VMnFeSn (F-43m, no. 216); r²SCAN; volume of the conventional unit cell 210.8 Å³; number of formula units Z 4
MgAu2Al (P4/mmm, no. 123); r²SCAN; unit-cell volume 66.35 Å³; number of formula units Z 1; volume per atom 16.59 Å³
LaMo2Ga2C (P4/mmm); HSE12s; cell volume (Z = 1) 102.5 Å³
Cl3F (Cmc21, no. 36); HSE06+D3; cell volume (Z = 4) 457.8 Å³; volume per atom 28.61 Å³